Crystal, Symmetry, Method, Result
InAg2Sr2, P4/mbm, PET-MAD-S 1.6 (machine-learned potential), unit cell volume (Z = 2) 289.5 Å³
Ni2CoPdB4, Pm, PBEsol, unit-cell volume 67.18 Å³; number of formula units Z 1
FeNi2OF5, Pmn2_1, r2SCAN+U, volume of the conventional unit cell (Z = 2) 199.6 Å³; volume per atom 11.09 Å³
FeAg4O3, Cc, PBE+U, unit cell volume 485.1 Å³; number of formula units Z 4